Compound; Space group; Method; Density of states at the Fermi energy [per eV per atom]
Ta4W3Mn; P4/mmm; r2SCAN; 0.51